## Zr2NiPtCu2In2 (space group P-4m2)
r2SCAN results
plasma frequency ω_p: 3.23 eV
root mean square (RMS) electron velocity on the Fermi surface: 4.33 ×10⁵ m/s
figure of merit ρ_0λ: 21.4 ×10⁻¹⁶ Ω m²
plasma frequency along the direction where it is lowest: 3.22 eV
highest plasma frequency ω_p in any direction: 3.23 eV
electrical resistivity times electron mean free path (ρ·λ) for transport along the best axis: 20.9 ×10⁻¹⁶ Ω m²